Simulation summary

r²SCAN+rVV10 predicts that MnVTe<sub>4</sub> in P2/m, #10 has a V<sub>zz</sub>(Mn) of 1.54 ×10²¹ V/m², a Mn-site field-gradient asymmetry parameter of 0.72, an absolute value of the nuclear quadrupole coupling constant of manganese of 12.3 MHz, a highest Mn NQR frequency of 3.41 MHz, a V<sub>zz</sub>(V) of 3.74 ×10²¹ V/m² and a V-site field-gradient asymmetry parameter of 0.73. r2SCAN meta-GGA gives U<sub>3</sub>Co<sub>3</sub>Sb<sub>4</sub> in I-43d, #220 a V<sub>zz</sub>(Co) of -0.81 ×10²¹ V/m², a Co-site field-gradient asymmetry parameter of 0.00, an absolute value of the nuclear quadrupole coupling constant of cobalt of 8.23 MHz, a highest Co NQR frequency of 1.76 MHz, a V<sub>zz</sub>(Sb) of -7.36 ×10²¹ V/m² and a Sb-site field-gradient asymmetry parameter of 0.00. r²SCAN+rVV10 gives ordered K<sub>0.5</sub>Li<sub>0.5</sub>HgBr<sub>3</sub> in R-3, #148 a V<sub>zz</sub>(K) of 0.15 ×10²¹ V/m², a K-site field-gradient asymmetry parameter of 0.00, an absolute value of the nuclear quadrupole coupling constant of potassium of 0.218 MHz, a highest K NQR frequency of 0.109 MHz, a V<sub>zz</sub>(Li) of 0.007 ×10²¹ V/m² and a Li-site field-gradient asymmetry parameter of 0.00. r2SCAN meta-GGA gives Li<sub>2</sub>ScNpO<sub>6</sub> in R3, #146 a V<sub>zz</sub>(Sc) of -0.194 ×10²¹ V/m², a Sc-site field-gradient asymmetry parameter of 0.00, an absolute value of the nuclear quadrupole coupling constant of scandium of 1.03 MHz, a highest Sc NQR frequency of 0.221 MHz, a V<sub>zz</sub>(Np) of -0.93 ×10²¹ V/m² and a Np-site field-gradient asymmetry parameter of 0.00. r²SCAN+rVV10 predicts that Fr<sub>2</sub>PdS<sub>2</sub> in Immm, #71 has a V<sub>zz</sub>(Fr) of -19.3 ×10²¹ V/m², a Fr-site field-gradient asymmetry parameter of 0.95, a V<sub>zz</sub>(S) of -10.4 ×10²¹ V/m², a S-site field-gradient asymmetry parameter of 0.36, an absolute value of the nuclear quadrupole coupling constant of sulfur of 17.4 MHz and a highest S NQR frequency of 8.89 MHz. r2SCAN meta-GGA predicts that ScTi2InN in P4/mmm has a V<sub>zz</sub>(N) of 1.16 ×10²¹ V/m², a N-site field-gradient asymmetry parameter of 0.00, an absolute value of the nuclear quadrupole coupling constant of nitrogen of 0.572 MHz and a highest N NQR frequency of 0.429 MHz. r²SCAN+U gives Ra<sub>2</sub>GdCu<sub>2</sub>CoO<sub>7</sub> in Pmmm, #47 a V<sub>zz</sub>(Ra) of -18.2 ×10²¹ V/m², a Ra-site field-gradient asymmetry parameter of 0.56, a V<sub>zz</sub>(Gd) of -4.76 ×10²¹ V/m², a Gd-site field-gradient asymmetry parameter of 0.30, an absolute value of the nuclear quadrupole coupling constant of gadolinium of 146 MHz and a highest Gd NQR frequency of 74.1 MHz. r2SCAN meta-GGA gives RbBS<sub>2</sub>O<sub>8</sub> in P4/ncc, #130 a V<sub>zz</sub>(Rb) of 0.79 ×10²¹ V/m², a Rb-site field-gradient asymmetry parameter of 0.00, an absolute value of the nuclear quadrupole coupling constant of rubidium of 2.56 MHz, a highest Rb NQR frequency of 1.28 MHz, a V<sub>zz</sub>(B) of -0.175 ×10²¹ V/m² and a B-site field-gradient asymmetry parameter of 0.00. r2SCAN meta-GGA predicts that CaPd<sub>3</sub>Ge in P4mm, #99 has a V<sub>zz</sub>(Ca) of 0.82 ×10²¹ V/m², a Ca-site field-gradient asymmetry parameter of 0.00, an absolute value of the nuclear quadrupole coupling constant of calcium of 0.809 MHz, a highest Ca NQR frequency of 0.173 MHz, a V<sub>zz</sub>(Ge) of -8.54 ×10²¹ V/m² and a Ge-site field-gradient asymmetry parameter of 0.00. r2SCAN meta-GGA predicts that Sr2Zn3Al in Cm has a V<sub>zz</sub>(Al) of 0.88 ×10²¹ V/m², an Al-site field-gradient asymmetry parameter of 0.18, an absolute value of the nuclear quadrupole coupling constant of aluminum of 3.14 MHz and a highest Al NQR frequency of 0.935 MHz.